Computed values

NaCl-type KI was studied in HSE06+D3, where its theoretical least direct gap equals 5.15 eV. When it is measured, the band gap is 6.2 eV (B1 (NaCl-type)).
NdOsH5 (Cmcm) was studied in r²SCAN (remark: 4f levels left out), where its theoretical least direct gap equals 1.78 eV, its theoretical band gap with spin-orbit coupling equals 1.65 eV and its theoretical least direct gap with spin-orbit coupling equals 1.70 eV.
Within HSE, hexagonal Y(OH)3 is found to have a theoretical least direct gap of 5.55 eV and a theoretical band gap with spin-orbit coupling of 5.55 eV.
monoclinic C12H4Br4O2 (No. 14) was studied in HSE, where its theoretical least direct gap equals 1.65 eV and its theoretical band gap with spin-orbit coupling equals 1.51 eV.
Within HSE, orthorhombic AgCd2AlS4 (No. 31) is found to have a theoretical least direct gap of 2.65 eV and a theoretical band gap with spin-orbit coupling of 2.64 eV.
CaCuF4 (I4/mcm) was studied in r²SCAN, where its theoretical least direct gap equals 2.39 eV.
monoclinic C11H10O2 (No. 4) was studied in HSE, where its theoretical least direct gap equals 3.57 eV and its theoretical band gap with spin-orbit coupling equals 3.34 eV.
rhombohedral Lu2MgHfO6 (No. 148) was studied in HSE, where its theoretical least direct gap equals 6.18 eV.
Within HSE, orthorhombic HfO(SO4) (No. 62) is found to have a theoretical least direct gap of 5.93 eV, a theoretical band gap with spin-orbit coupling of 5.88 eV and a theoretical least direct gap with spin-orbit coupling of 5.88 eV.
OsTeSe (P213) was studied in HSE, where its theoretical least direct gap equals 0.78 eV.
Within r²SCAN, monoclinic FrHF3 (No. 14) is found to have a theoretical least direct gap of 2.68 eV, a theoretical band gap with spin-orbit coupling of 2.49 eV and a theoretical least direct gap with spin-orbit coupling of 2.49 eV.
Within r²SCAN+rVV10, tetragonal Cs3InBr6 (No. 84) is found to have a theoretical least direct gap of 3.22 eV.